DFT results

At the DFT-PBEsol level, a (3 2 1)-oriented surface of Zr5AlSn2 in I4/mcm shows a work function of 3.9 eV.
At the DFT-r2SCAN level, a (2 1 0)-oriented surface of CsCl-type RhIn shows a work function of 4.4 eV.